First-principles data

- orthorhombic K2Se3 (space group Cmc21): r2SCAN and r2SCAN+rVV10 (remark: signs depend on the cell's orientation) bare electronic contribution to r33 27.9 pm/V, bare electronic contribution to r51 23.7 pm/V, bare electronic contribution to r13 18.0 pm/V, bare electronic contribution to r23 2.29 pm/V, bare electronic contribution to r42 1.36 pm/V
- tetragonal AgCu2TaS4 (space group P-42m): r²SCAN (remark: signs depend on the cell's orientation) bare electronic contribution to r63 0.55 pm/V, bare electronic contribution to r41 0.61 pm/V
- tetragonal ZnCN2 (space group I-42d): r²SCAN (remark: signs depend on the cell's orientation) bare electronic contribution to r63 0.12 pm/V, bare electronic contribution to r41 0.08 pm/V
- triclinic BaCa3Si10O6N12 (space group P1): r²SCAN (remark: signs depend on the cell's orientation) bare electronic contribution to r31 0.36 pm/V, bare electronic contribution to r53 0.34 pm/V, bare electronic contribution to r52 0.19 pm/V, bare electronic contribution to r51 -0.15 pm/V, bare electronic contribution to r33 -0.23 pm/V, bare electronic contribution to r63 0.18 pm/V